Calculated properties

cubic CuF<sub>6</sub>Rb<sub>2</sub>Tl in Fm-3m
functional: MS1
net moment: 0.00 μB/formula unit

rhombohedral BiO<sub>6</sub>Sc<sub>2</sub>Ti in R32
functional: AM05
net moment: 0.01 μB/formula unit

trigonal PtS<sub>2</sub>Se<sub>4</sub>V<sub>2</sub> in P3m1
functional: HISS
remark: another spin order may be lower
net moment: 2.61 μB/formula unit

Sr3RhTi2O9 in P-3m1
functional: DFT (r2SCAN)
net moment: 1.00 μB/formula unit

PtHg in P4/mmm
functional: r2SCAN-L
net moment: 0.00 μB/formula unit

Cu2PbSiO6 in R3
functional: DFT (PBEsol)
remark: another spin order may be lower
net moment: 2.00 μB/formula unit

cubic Au<sub>3</sub>Ca<sub>3</sub>Sb<sub>4</sub> in I-43d
functional: DFT (PBE)
net moment: 0.00 μB/formula unit

Mn5Cl12 in P-1
functional: r2SCAN+U
remark: the magnetic order is undecided
net moment: 23.00 μB/formula unit